DFT results

r2SCAN meta-GGA run on SnV2O6 [P-31m], neutral O vacancy finished: M_tot(with vacancy) − M_tot(pristine) = 0.00 μ_B